YbCdGe (P$\bar{6}$2m, hexagonal) / r2SCAN meta-GGA / E above hull 0.0 meV/atom / cohesion energy 2.93 eV per atom / density of states at the Fermi level 0.15 per eV per atom / unenhanced Sommerfeld coefficient γ 1.08 mJ/(mol K²) / calculated density 8.91 g/cc / SOC-corrected formation energy -0.599 eV per atom
La$_2$MgSn$_9$ (P4/mmm, tetragonal) / r2SCAN meta-GGA / E above hull 74 meV/atom / cohesion energy 3.58 eV per atom / density of states at the Fermi level 0.52 per eV per atom / unenhanced Sommerfeld coefficient γ 14.6 mJ/(mol K²) / calculated density 7.04 g/cc / SOC-corrected formation energy -0.331 eV per atom
YCuGa$_2$ (R$\bar{3}$m, rhombohedral) / r2SCAN meta-GGA / E above hull 51 meV/atom / cohesion energy 3.97 eV per atom / density of states at the Fermi level 0.34 per eV per atom / unenhanced Sommerfeld coefficient γ 3.20 mJ/(mol K²) / calculated density 6.50 g/cc
Ni8Mg (I4/mmm) / PBEsol+DMFT / Sommerfeld coefficient 116.37 mJ/(mol K²)